Calculated properties

When Cs2CdSnTe4 (space group I-42m) is calculated with r2SCAN+rVV10, the enthalpy of formation is -0.82 eV per atom.
When In5Te3 (space group Cmcm, orthorhombic) is calculated with r2SCAN+rVV10, the enthalpy of formation is -0.21 eV per atom.
When CdK2Te4Th (space group P2/m, monoclinic) is calculated with HSE06 hybrid DFT (remark: doubtful: it includes the strain energy of another functional's geometry), the enthalpy of formation is -1.14 eV per atom.
When GeN2SiTi4 (space group P-6m2, hexagonal) is calculated with r2SCAN meta-GGA, the enthalpy of formation is -1.30 eV per atom.